Computed values

At the WC level, Sr2Au6Pb (Fm-3m) (remark: doubtful: it includes the strain energy of another functional's geometry) shows an E_f of -0.42 eV atom⁻¹.
At the r²SCAN+rVV10 level, La2PBr2 (P-3m1) shows an E_f of -2.07 eV atom⁻¹.
At the BEEF-vdW level, YZn3Al2 (P6/mmm) shows an E_f of -0.21 eV atom⁻¹.